{"compound": "Ti2Co2Pt", "space_group": "P4/mbm", "method": "r2SCAN", "Néel transition temperature [K]": 357, "mean-field critical temperature [K]": 630, "TCW [K]": 500}